Ba12Zr9Mo2O36 (R-3m); DFT (r2SCAN); G: 73 GPa; Young modulus: 187 GPa
ordered CaTe₀.₅S₀.₅ (P6₃/mmc, hexagonal); r²SCAN+rVV10; G: 34.2 GPa; Young modulus: 83.8 GPa; ν: 0.23; volumetric mass density: 3.66 g/cc; bulk modulus: 50.8 GPa; universal elastic anisotropy index: 0.09
SnZnCo₄Mg₃Ge₃ (P4/nmm, tetragonal); DFT (r2SCAN); G: 52 GPa; Young modulus: 132 GPa
Ga₃Ti₇Hf₃Sb₃ (P-62m, hexagonal); DFT (r2SCAN); G: 65.4 GPa; Young modulus: 167 GPa; ν: 0.28; volumetric mass density: 8.17 g/cc; bulk modulus: 125 GPa; universal elastic anisotropy index: 0.38
ordered Hf₀.₈Zr₀.₂Fe (P4/mmm, tetragonal); DFT (r2SCAN); G: 79.0 GPa; Young modulus: 201 GPa; ν: 0.28; volumetric mass density: 11.6 g/cc; bulk modulus: 149 GPa; universal elastic anisotropy index: 0.34
Ga₄RbGe (Pmn2₁, orthorhombic); r²SCAN+rVV10; G: 13 GPa; Young modulus: 33 GPa
ScNiON (P4/mmm, tetragonal); DFT (r2SCAN); G: 136 GPa; Young modulus: 336 GPa; ν: 0.23; volumetric mass density: 5.43 g/cc; bulk modulus: 210 GPa; universal elastic anisotropy index: 0.09
Ga₂Au₂Sb (P6₃/mmc, hexagonal); DFT (r2SCAN); G: 18.4 GPa; Young modulus: 51.6 GPa; ν: 0.40; volumetric mass density: 10.4 g/cc; bulk modulus: 87.7 GPa; universal elastic anisotropy index: 1.1
La3RhCu2In3 (P-62m); DFT (r2SCAN); G: 20.5 GPa; Young modulus: 56.0 GPa; ν: 0.36; volumetric mass density: 7.78 g/cc; bulk modulus: 66.2 GPa; universal elastic anisotropy index: 2.5
Nb₃TiSc₃N₈ (R-3m, rhombohedral); DFT (r2SCAN); G: 174 GPa; Young modulus: 423 GPa; ν: 0.21; volumetric mass density: 5.65 g/cc; bulk modulus: 245 GPa; universal elastic anisotropy index: 0.09
Ti₄Ni₁₅O₂₄ (P-3m1, trigonal); r²SCAN+U; G: 81.0 GPa; Young modulus: 213 GPa; ν: 0.32; volumetric mass density: 5.57 g/cc; bulk modulus: 194 GPa; universal elastic anisotropy index: 0.01
Pr3TiSb5 (P63/mcm); r²SCAN+rVV10; G: 36.6 GPa; Young modulus: 93.2 GPa; ν: 0.27; volumetric mass density: 7.38 g/cc; bulk modulus: 68.7 GPa; universal elastic anisotropy index: 0.08